Simulation summary

r²SCAN run on SrAuAl2 in Cmcm finished: second-order elastic constant C11 = 142 GPa, second-order elastic constant C12 = 29.9 GPa, second-order elastic constant C13 = 55.4 GPa, second-order elastic constant C22 = 82.9 GPa, second-order elastic constant C23 = 16.1 GPa, second-order elastic constant C33 = 109 GPa